DFT results

Calculations on a-Si-B-Al-O-N (cation ratio Si:B:Al = 89:6:5, N/(N+O) = 0.45) with r2SCAN+rVV10 (remark: a learned potential made the glass; this method failed its lab check; its conductivities tend to be low) yield a κAF at 600 K of 1.37 W m⁻¹ K⁻¹.
With r2SCAN+rVV10, we obtain for SiAsTe glass (atomic ratio Si:As:Te = 10:15:75) (remark: a learned potential made the glass; this method failed its lab check; its conductivities tend to be low) a κAF at 100 K of 0.115 W m⁻¹ K⁻¹, a κAF at 150 K of 0.119 W m⁻¹ K⁻¹, a κAF at 200 K of 0.120 W m⁻¹ K⁻¹, a κAF at 250 K of 0.121 W m⁻¹ K⁻¹, a κAF at 400 K of 0.121 W m⁻¹ K⁻¹ and a κAF at 500 K of 0.122 W m⁻¹ K⁻¹.
Calculations on SiNOH glass (atomic ratio Si:N:O:H = 53:26:8:13, mass density 2.185 g cm⁻³) with r2SCAN+rVV10 (remark: a learned potential made the glass; this method failed its lab check; its conductivities tend to be low) yield a κAF at 100 K of 0.329 W m⁻¹ K⁻¹, a κAF at 150 K of 0.459 W m⁻¹ K⁻¹, a κAF at 200 K of 0.544 W m⁻¹ K⁻¹, a κAF at 250 K of 0.600 W m⁻¹ K⁻¹, a κAF at 400 K of 0.686 W m⁻¹ K⁻¹ and a κAF at 500 K of 0.713 W m⁻¹ K⁻¹.
Calculations on Zn35.1Sn9.9O55 glass with r2SCAN+rVV10 (remark: a learned potential made the glass; this method failed its lab check; its conductivities tend to be low) yield a κAF at 600 K of 0.919 W m⁻¹ K⁻¹.
Calculations on amorphous Si61B33H6 at 2.066 g/cm³ with r2SCAN+rVV10 (remark: a learned potential made the glass; this method failed its lab check; its conductivities tend to be low) yield a κAF at 100 K of 0.361 W m⁻¹ K⁻¹, a κAF at 150 K of 0.483 W m⁻¹ K⁻¹, a κAF at 200 K of 0.553 W m⁻¹ K⁻¹, a κAF at 250 K of 0.595 W m⁻¹ K⁻¹, a κAF at 400 K of 0.651 W m⁻¹ K⁻¹ and a κAF at 500 K of 0.666 W m⁻¹ K⁻¹.
With r2SCAN+rVV10, we obtain for La10.6Ge9.2Ti9.2Ta5.1O65.8 glass (remark: a learned potential made the glass; this method failed its lab check; its conductivities tend to be low) a κAF at 100 K of 0.368 W m⁻¹ K⁻¹, a κAF at 150 K of 0.499 W m⁻¹ K⁻¹, a κAF at 200 K of 0.594 W m⁻¹ K⁻¹, a κAF at 250 K of 0.661 W m⁻¹ K⁻¹, a κAF at 400 K of 0.773 W m⁻¹ K⁻¹ and a κAF at 500 K of 0.809 W m⁻¹ K⁻¹.
Calculations on InGeSe glass (atomic ratio In:Ge:Se = 13:25:62) with r2SCAN+rVV10 (remark: a learned potential made the glass; this method failed its lab check; its conductivities tend to be low) yield a κAF at 600 K of 0.178 W m⁻¹ K⁻¹.
With r2SCAN+rVV10, we obtain for C:H glass (58 at.% C and 42 at.% H, mass density 1.944 g cm⁻³) (remark: a learned potential made the glass; the glass is under strong stress; this method failed its lab check; its conductivities tend to be low) a κAF at 600 K of 1.58 W m⁻¹ K⁻¹.
With r2SCAN+rVV10, we obtain for amorphous C58H23Si13N6 at 2.253 g/cm³ (remark: a learned potential made the glass; this method failed its lab check; its conductivities tend to be low) a κAF at 100 K of 0.406 W m⁻¹ K⁻¹, a κAF at 150 K of 0.649 W m⁻¹ K⁻¹, a κAF at 200 K of 0.848 W m⁻¹ K⁻¹, a κAF at 250 K of 1.01 W m⁻¹ K⁻¹, a κAF at 400 K of 1.30 W m⁻¹ K⁻¹ and a κAF at 500 K of 1.42 W m⁻¹ K⁻¹.
Calculations on Ta16.8Al5.5Nb4.9Hf3.4O69.4 glass with r2SCAN+rVV10 (remark: a learned potential made the glass; this method failed its lab check; its conductivities tend to be low) yield a κAF at 600 K of 0.828 W m⁻¹ K⁻¹.
With r2SCAN+rVV10, we obtain for In22.2Al11.7Zr5.1O61 glass (remark: a learned potential made the glass; this method failed its lab check; its conductivities tend to be low) a κAF at 100 K of 0.422 W m⁻¹ K⁻¹, a κAF at 150 K of 0.577 W m⁻¹ K⁻¹, a κAF at 200 K of 0.689 W m⁻¹ K⁻¹, a κAF at 250 K of 0.769 W m⁻¹ K⁻¹, a κAF at 400 K of 0.895 W m⁻¹ K⁻¹ and a κAF at 500 K of 0.934 W m⁻¹ K⁻¹.
Calculations on Ti17.1Lu14.3Zr4.3O64.3 glass with r2SCAN+rVV10 (remark: a learned potential made the glass; this method failed its lab check; its conductivities tend to be low) yield a κAF at 600 K of 1.02 W m⁻¹ K⁻¹.